DFT results

When Ta5W3 [P4/mmm] is calculated with r2SCAN, the average interband contribution to Im(ε) in the 800–2500 nm range is 28.

When Zr3Fe2In3 [P-62m] is calculated with r2SCAN, the average interband contribution to Im(ε) in the 800–2500 nm range is 36.